r2SCAN+rVV10 run on FLa4P3 (Cmmm, No. 65) finished: absorption cross section per particle volume (C_abs/V) for a small sphere immersed in water, 400 to 700 nm = 11 μm²/μm³, absorption cross section per particle volume (C_abs/V) for a small sphere immersed in water, 700 to 1350 nm = 19 μm²/μm³
r2SCAN meta-GGA run on InLaPd2 (P63/mmc, No. 194) finished: imaginary part of the interband dielectric function at 3 eV = 9.7, imaginary part of the interband dielectric function at 5 eV = 7.5
r2SCAN meta-GGA run on La4Ag3Ga (P4/mmm) finished: 5d-projected local density of states at the Fermi level per eV per lanthanum atom = 0.96, 4f-projected local density of states at the Fermi level per eV per lanthanum atom = 0.099, 4d-projected local density of states at the Fermi level per eV per silver atom = 0.059, 4s-projected local density of states at the Fermi level per eV per gallium atom = 0.029, 4p-projected local density of states at the Fermi level per eV per gallium atom = 0.31
r2SCAN+rVV10 run on C11H13CuNO6 (P21) finished: bulk modulus = 20 GPa
r2SCAN with spin–orbit coupling run on strontium hydrogen selenite (Sr(HSeO3)2) (P-1, No. 2), electron carriers (remark: The electrons are so heavy that they may hop rather than move in bands, which the calculation assumes) finished: S at carrier concentration 1e+18 cm⁻³ and T = 300 K = -738 uV/K, S at carrier concentration 1e+19 cm⁻³ and T = 300 K = -540 uV/K, S at carrier concentration 1e+20 cm⁻³ and T = 300 K = -342 uV/K, S at carrier concentration 1e+21 cm⁻³ and T = 300 K = -150 uV/K
r2SCAN meta-GGA run on BaO5Zn4 (P1, No. 1) finished: magnetization M = 0.00 Bohr magnetons per atom
r2SCAN+rVV10 run on Cu6Sn5(100) on a RuIn3(101) substrate (remark: this method failed a lab check: work of separation) finished: ideal work of separation = 2.23 J/m^2
r2SCAN meta-GGA run on MgTi2CrIr2Al2 (P-4m2) finished: volume scaling exponent of the magnetic moment = 1.61, B = 175 GPa
r2SCAN+rVV10 with HSE06 band edges run on Cs2Te2 (Pbam, No. 55), As substituting for Te finished: trap level Et − Ev (0/+1) = 0.10 eV, trap depth Ec − Et (0/+1) = 1.73 eV, trap level Et − Ev (−1/0) = 0.93 eV, trap depth Ec − Et (−1/0) = 0.90 eV
r2SCAN meta-GGA run on Hf6N (P-31c, No. 163) finished: shear elastic modulus = 71.6 GPa, modulus of elasticity in tension = 182 GPa, Poisson's ratio = 0.27, density = 13.1 g/cm³, B = 133 GPa, universal anisotropy index (5G_V/GR + KV/KR − 6) = 0.20
HSE06 hybrid DFT run on F5SbZn (C2/c, No. 15) finished: calculated Eg^dir = 5.89 eV, calculated band gap with SOC = 5.85 eV, calculated minimum vertical band gap in the presence of SOC = 5.85 eV
r2SCAN meta-GGA run on V3Pt/ZnS(110) finished: interfacial energy = 0.65 J/m^2
r2SCAN meta-GGA run on Ga2HfPt (Cmcm, No. 63) finished: λ at the reflectance dip = 500 nm, reflectivity at the dip wavelength = 49 %
r2SCAN meta-GGA run on Ga3Nb2Ru (P63/mmc, No. 194) finished: Nb-site Vzz = 1.12 ×10²¹ V/m², ηQ(Nb) = 0.00, Nb NQCC (absolute value) = 8.66 MHz, highest-frequency Nb NQR line = 1.44 MHz, Ru-site Vzz = -0.42 ×10²¹ V/m², ηQ(Ru) = 0.00
r2SCAN+U+rVV10 run on Br9Cr2Cs3K (P-3m1, No. 164) finished: onset of opposite-spin states below the top of the valence band = 1.33 eV, E_CBM(opposite spin) − E_CBM = 2.31 eV
r2SCAN meta-GGA run on Ca4MgN8Ta3 (R-3m, No. 166) finished: imaginary part of the interband dielectric function at 0.5 eV = 2.9, imaginary part of the interband dielectric function at 0.75 eV = 0.64, imaginary part of the interband dielectric function at 1 eV = 0.25, imaginary part of the interband dielectric function at 1.25 eV = 0.97, imaginary part of the interband dielectric function at 1.5 eV = 0.79, imaginary part of the interband dielectric function at 2 eV = 1.4
r2SCAN meta-GGA run on Sc5Ni2Pd (I4/mcm) finished: lightness (L*) = 76, redness (a*) = 2, colour coordinate b* = 2, chroma C* = 3
r2SCAN meta-GGA run on Sr2InZrO6 (P21/c) finished: magnetization = 0.083 T, spin polarisation P(EF) = -100 %
rev-vdW-DF2 run on GePb10C3 (R3m) finished: density of states within about 0.4 eV of the Fermi energy = 0.493 states/eV per atom
r2SCAN meta-GGA run on silver copper sulfide (AgCuS) (Pnma, No. 62), self-localized electron (remark: no self-trapped carrier was found) finished: trapping energy E_trap = 0.00 eV
r2SCAN+D3(BJ) run on Cu2Zn3 (R-3m, No. 166) finished: density of states within about 0.2 eV of the Fermi energy = 0.202 states/eV per atom
r2SCAN meta-GGA run on Co7Ge6Sc4(100) (Im-3m, No. 229), terminated by a half-occupied layer of Sc4Co2, with Ge beneath finished: workfunction = 3.26 eV
HSE06 hybrid DFT run on Nb3O8Rb (P21/m, No. 11) finished: formation energy = -2.66 eV per atom
r2SCAN shifted to the HSE06 gap run on K2O4PmTb (P2/m, No. 10) finished: index of refraction at 589 nm for light polarized perpendicular to the ab-plane = 1.79, index of refraction along b at a wavelength of 589 nm = 1.88, index of refraction along a at a wavelength of 589 nm = 1.88